First-principles data

CuIn₂PSe₂ (space group I4̄m2), p-type carriers by r2SCAN + spin-orbit coupling (remark: The undoped crystal's own electrons and holes change the coefficient by 10 μV/K or more up to 10¹⁸ per cm³ at 300 K, up to 10¹⁹ at 600 K and up to 10²⁰ at 900 K, and the second set's often at heavier doping and lower temperature too. Those values, of which some even have their sign reversed, hang on the gap, and on giving electrons and holes the same relaxation time. r2SCAN usually makes a gap too narrow) → highest power factor over relaxation time (600 K) 34 ×10¹⁰ W/(m K² s), highest power factor over relaxation time (900 K) 55 ×10¹⁰ W/(m K² s)
monoclinic GaTe (space group C2/m), holes by r2SCAN + spin-orbit coupling → highest power factor over relaxation time (300 K) 6.4 ×10¹⁰ W/(m K² s), highest power factor over relaxation time (600 K) 13 ×10¹⁰ W/(m K² s), highest power factor over relaxation time (900 K) 20 ×10¹⁰ W/(m K² s)
Ba3AsN (space group P63/mmc), holes by r2SCAN + spin-orbit coupling (remark: The undoped crystal's own electrons and holes change the coefficient by 10 μV/K or more up to 10¹⁸ per cm³ at 900 K, and the second set's often at heavier doping and lower temperature too. Those values hang on the gap, and on giving electrons and holes the same relaxation time. r2SCAN usually makes a gap too narrow. HSE06 gives these bands a gap of 1.40 eV) → highest power factor over relaxation time (300 K) 6.9 ×10¹⁰ W/(m K² s), highest power factor over relaxation time (600 K) 21 ×10¹⁰ W/(m K² s), highest power factor over relaxation time (900 K) 34 ×10¹⁰ W/(m K² s)
La2Zr2O5Se2 (space group I4/mmm), holes by HSE06 + spin-orbit coupling → highest power factor over relaxation time (with a coefficient of at least 100 microvolt per K, 900 K) 13 ×10¹⁰ W/(m K² s)
K₂Mg(NH₂)₄ (space group P2₁/c), p-type carriers by r2SCAN + spin-orbit coupling (remark: The holes are so heavy that they may hop rather than move in bands, which the calculation assumes) → highest power factor over relaxation time (300 K) 8.5 ×10¹⁰ W/(m K² s), highest power factor over relaxation time (600 K) 7.1 ×10¹⁰ W/(m K² s), highest power factor over relaxation time (900 K) 5.8 ×10¹⁰ W/(m K² s)
Y4Al2O9 (space group P21/c), electrons by r2SCAN + spin-orbit coupling → highest power factor over relaxation time (300 K) 2.9 ×10¹⁰ W/(m K² s), highest power factor over relaxation time (600 K) 8.0 ×10¹⁰ W/(m K² s), highest power factor over relaxation time (900 K) 13 ×10¹⁰ W/(m K² s)
SnSi₂O₆ (space group C2/c), electron carriers by r2SCAN + spin-orbit coupling → highest power factor over relaxation time (300 K) 2.9 ×10¹⁰ W/(m K² s), highest power factor over relaxation time (600 K) 7.9 ×10¹⁰ W/(m K² s), highest power factor over relaxation time (900 K) 14 ×10¹⁰ W/(m K² s)
ZrCu2P2 (space group P-3m1), electrons by r2SCAN + spin-orbit coupling (remark: The undoped crystal's own electrons and holes change the coefficient by 10 μV/K or more up to 10²¹ per cm³ at 300 K, up to 10²¹ at 600 K and up to 10²¹ at 900 K, and the second set's often at heavier doping and lower temperature too. Those values hang on the overlap, and on giving electrons and holes the same relaxation time. r2SCAN can close a real gap. HSE06 gives these bands no gap) → highest power factor over relaxation time (300 K) 0.35 ×10¹⁰ W/(m K² s), highest power factor over relaxation time (600 K) 1.2 ×10¹⁰ W/(m K² s), highest power factor over relaxation time (900 K) 2.4 ×10¹⁰ W/(m K² s)
Cu2BeSiS4 (space group I-42m), holes by HSE06 + spin-orbit coupling → highest power factor over relaxation time (300 K) 9.8 ×10¹⁰ W/(m K² s), highest power factor over relaxation time (600 K) 34 ×10¹⁰ W/(m K² s), highest power factor over relaxation time (900 K) 59 ×10¹⁰ W/(m K² s)
BaCa(CO3)2 (space group P21/m), holes by HSE06 + spin-orbit coupling → highest power factor over relaxation time (300 K) 7.5 ×10¹⁰ W/(m K² s), highest power factor over relaxation time (600 K) 16 ×10¹⁰ W/(m K² s), highest power factor over relaxation time (900 K) 23 ×10¹⁰ W/(m K² s)
BaAg₂GeSeS₃ (space group Cm), electron carriers by r2SCAN + spin-orbit coupling (remark: The undoped crystal's own electrons and holes change the coefficient by 10 μV/K or more up to 10¹⁸ per cm³ at 900 K, and the second set's often at heavier doping and lower temperature too. Those values hang on the gap, and on giving electrons and holes the same relaxation time. r2SCAN usually makes a gap too narrow. HSE06 gives these bands a gap of 1.44 eV) → highest power factor over relaxation time (with a coefficient of at least 100 microvolt per K, 300 K) 2.0 ×10¹⁰ W/(m K² s), highest power factor over relaxation time (with a coefficient of at least 100 microvolt per K, 600 K) 5.5 ×10¹⁰ W/(m K² s), highest power factor over relaxation time (with a coefficient of at least 100 microvolt per K, 900 K) 12 ×10¹⁰ W/(m K² s)
Cu₂ZrSe₂S (space group C2/m), p-type carriers by r2SCAN + spin-orbit coupling (remark: The undoped crystal's own electrons and holes change the coefficient by 10 μV/K or more up to 10¹⁸ per cm³ at 600 K and up to 10¹⁹ at 900 K, and the second set's often at heavier doping and lower temperature too. Those values hang on the gap, and on giving electrons and holes the same relaxation time. r2SCAN usually makes a gap too narrow) → highest power factor over relaxation time (with a coefficient of at least 100 microvolt per K, 300 K) 7.3 ×10¹⁰ W/(m K² s)